Calculated properties

[r2SCAN meta-GGA] Mg2Pd5Au (Pbam, no. 55): theoretical energy band gap = 0.00 eV